r²SCAN predicts that Ru2PtGa3 in Cmmm, orthorhombic (remark: metallic, and in good metals electrons carry most of the heat) has a K/μ of 2.33, a vl of 5.31 km/s, a vt of 2.78 km/s, an average elastic wave velocity vm of 3.11 km/s, a Debye temp. of 386 K and a κL,min of 1.1 W/(m K).

r²SCAN gives trigonal Cr2S3 a K/μ of 1.35, a vl of 6.20 km/s, a vt of 3.78 km/s, an average elastic wave velocity vm of 4.18 km/s, a Debye temp. of 481 K and a κL,min of 1.1 W/(m K).